Calculated properties

Li3PO4(100) deposited on LuNbO4(110) | r2SCAN+rVV10 | work of separation per unit area 1.06 J m⁻² | shortest interfacial contact distance 1.88 Å | interface dipole potential -0.291 eV